When CoAuS2 (P2/c) is calculated with DFT-r2SCAN, the effective mass of holes at 19° to the c-axis is 0.12 m₀, the mh* (19° from a*) is 1.4 m₀ and the m*h,b is 5.0 m₀.

When La6IrAg5 (Cmmm) is calculated with DFT-r2SCAN, the DOS at the Fermi level is 0.87 per eV per atom.

We ran DFT-r2SCAN on L12 Pd3Ag and found that its average volume per atom is 15 Å3/atom.

When CsLiBaP2O7 (P21/c) is calculated with DFT-r2SCAN, the Pugh's ratio B/G is 1.91, the compressional wave velocity is 4.08 km s⁻¹, the shear wave velocity is 2.27 km s⁻¹, the average sound velocity is 2.52 km s⁻¹, the Debye temperature TD is 295 K and the minimum lattice thermal conductivity is 0.74 W m-1 K-1.

When the V_Ge defect in Sr7GeN6 (Pbcn) (host decomposition products as atomic reservoirs) is calculated with r2SCAN with HSE06 band edges, the E_form at the VBM (q = -3) is 9.55 eV and the E_form at the VBM (q = -4) is 11.18 eV.

When CeCoP (I41md) is calculated with DFT-r2SCAN, the magnetization is 0.019 T and the degree of spin polarisation at the Fermi energy is 72 %.

We ran DFT-r2SCAN on BaSrZnWO6 (F-43m) and found that its electron band mass is 1.70 m₀.

We ran DFT-r2SCAN on La2NF (R-3m) and found that its reflectivity at 450 nm is 15 %, its reflectivity at 550 nm is 63 %, its reflectivity at 633 nm is 68 % and its reflectivity at 650 nm is 69 %.

When AlF (aluminum monofluoride) (P4/mmm) is calculated with DFT-r2SCAN, the D_calc is 2.81 g cm⁻³, the decomposition energy ΔEd (compound minus competing phases) is 78 meV/atom, the E_coh is 4.74 eV atom⁻¹ and the D(EF) is 0.14 per eV per atom.

We ran r2SCAN+rVV10 on Rb2NbI4Br2 (C2/m) and found that its m*h,b is 6.5 m₀ and its out-of-plane hole effective mass (⊥ ab) is 7.0 m₀.

When MgMoF8 (P-1) is calculated with r2SCAN+rVV10, the ΔEf is -3.0 eV atom⁻¹.

When K2BaTa2O7 (I4/mmm) (at T = 600 K) is calculated with DFT-r2SCAN, the cutoff frequency for 50% of the phonon heat transport in 100 nm grains is 101 cm⁻¹ and the cutoff frequency for 90% of the phonon heat transport in 100 nm grains is 368 cm⁻¹.

We ran DFT-r2SCAN on Cr2Ga (I4/mmm) and found that its D_calc is 7.847 g cm⁻³, its mean distance to the closest neighbouring atom is 2.447 Å, its lattice constant a is 2.951 Å, its cell length c is 8.443 Å and its average bond length from Ga to its 14 closest atoms is 2.710 Å.

When LaGaSe2 (R-3m) is calculated with DFT-HSE06, the theoretical minimum direct band gap is 2.19 eV.

When CsCdPdF6 (Imma) is calculated with DFT-r2SCAN, the Cs 5p orbital occupancy per atom is 6.0, the occupied Cs 5p band center relative to the valence band maximum is -7.44 eV, the Cd 4d orbital occupancy per atom is 9.9, the occupied Cd 4d band center relative to the valence band maximum is -7.25 eV, the Pd 4d orbital occupancy per atom is 7.9 and the occupied Pd 4d band center relative to the valence band maximum is -3.43 eV.

When C4H14Cl2N2Pd (P21/c) is calculated with r2SCAN+rVV10 shifted to the HSE06 gap, the n (E ∥ b, λ = 589 nm) is 1.68, the n at 589 nm along the indicatrix axis 47° from the crystallographic c axis is 1.71 and the index of refraction at 37° to the a-axis for a wavelength of 589 nm is 1.78.

When Ti3PN (Cmcm) is calculated with DFT-r2SCAN, the resistivity–mean free path product along the worst axis is 32.3 ×10⁻¹⁶ Ω m².

We ran PBEsol+SOC on Co3N (tricobalt nitride) (P-6m2) and found that its magnetic moment is 0.9 μB per atom.

When the Si_Zr-Ti_Zr associate in baddeleyite (zirconia) is calculated with DFT-HSE06 (remark: the host may rearrange around Si_Zr–Ti_Zr(+3); the host may rearrange around Ti_Zr(+2)), the binding energy (energy cost of separating the pair) for Fermi level at the host's own trapped hole's level is 0.39 eV.

We ran DFT-r2SCAN on La8Au2Ga (C2/m) and found that its width of the hyperbolic region is 0.00 eV and its mean imaginary dielectric constant ε₂ due to interband transitions at wavelengths of 800 to 2500 nm is 52.

We ran DFT-HSE06 on KYIn2I6 (R3) and found that its frequency of the highest optical mode at Γ in the computed cell is 153.2 cm⁻¹.

When ZnNb6Te8 (P-3) is calculated with DFT-r2SCAN, the ωp is 1.72 eV, the root-mean-square Fermi velocity is 2.46 ×10⁵ m/s, the figure of merit ρ0λ is 45.0 ×10⁻¹⁶ Ω m², the minimum plasma frequency is 0.85 eV, the largest principal value of ωp is 2.73 eV and the resistivity–mean free path product along the best axis is 18.1 ×10⁻¹⁶ Ω m².

When YTi2O5 (Pmmn) is calculated with r2SCAN+U, the ωp is 0.91 eV, the root-mean-square Fermi velocity is 1.18 ×10⁵ m/s, the figure of merit ρ0λ is 81.0 ×10⁻¹⁶ Ω m², the minimum plasma frequency is 0.13 eV, the largest principal value of ωp is 1.41 eV and the resistivity–mean free path product along the best axis is 37.7 ×10⁻¹⁶ Ω m².

When LuCu3Al2 (Cmmm) is calculated with DFT-r2SCAN, the mean imaginary dielectric constant ε₂ due to interband transitions at wavelengths of 800 to 2500 nm is 27.

When holes in YCuSeS (P3m1) is calculated with r2SCAN with spin–orbit coupling, the max. power factor/τ (T = 300 K) is 9.6 ×10¹⁰ W/(m K² s), the max. power factor/τ (T = 600 K) is 32 ×10¹⁰ W/(m K² s) and the max. power factor/τ (T = 900 K) is 58 ×10¹⁰ W/(m K² s).

When Fe3RhIr12 (P4/mmm) is calculated with DFT-r2SCAN, the ⟨V_Bader⟩(Fe) is 9.0 Å3, the ⟨V_Bader⟩(Rh) is 12.5 Å3 and the ⟨V_Bader⟩(Ir) is 15.2 Å3.

When TlAt (Fm-3m) is calculated with DFT-HSE06 (remark: without LO-TO splitting), the maximum zone-center phonon frequency (no LO-TO splitting) is 38 cm⁻¹.

We ran DFT-PBEsol on Sc2HfSe4 (Cmmm) and found that its bulk modulus B is 69 GPa.

We ran DFT-r2SCAN on Cs2AgGaF6 (Fm-3m) and found that its hull distance is 0.0 meV/atom, its E_coh is 3.93 eV atom⁻¹ and its D_calc is 5.44 g cm⁻³.

When W5Ag (Cmmm) (under biaxial strain of +2% in the (001) plane) is calculated with DFT-PBEsol, the lowest Γ-point phonon frequency excluding acoustic modes (imaginary reported as negative) is -68.75 cm⁻¹.

When Ba2LaNbO6 (Fm-3m) is calculated with DFT-HSE06, the theoretical E_gap is 4.5 eV.

We ran r2SCAN+U on RaMn2F6 (P-31m) and found that its magnetic moment is 1.1 μB per atom.